Calculated properties

When Zn5Te4S (Imm2) is calculated with r2SCAN and r2SCAN+rVV10 (remark: signs depend on the cell's orientation), the r42^el is -3.15 pm/V, the r23^el is -3.11 pm/V, the r13^el is 2.65 pm/V, the r51^el is 2.67 pm/V and the r33^el is -0.23 pm/V.
When Li₂SeO₄·H₂O (P2₁) is calculated with r2SCAN (remark: signs depend on the cell's orientation), the r22^el is 0.36 pm/V, the r32^el is -0.27 pm/V, the r52^el is 0.08 pm/V, the r12^el is -0.18 pm/V, the r41^el is 0.08 pm/V and the r43^el is -0.26 pm/V.